Calculated properties

| compound | symmetry | functional | result |
|---|---|---|---|
| Ni9Nb2Y | R-3m | r²SCAN | cell volume V (hexagonal axes, 36 atoms) 463.3 Å³ |
| Ti5S4 | I4/m | GGA-PBEsol | cell volume V 286.0 Å³; number of formula units Z 2 |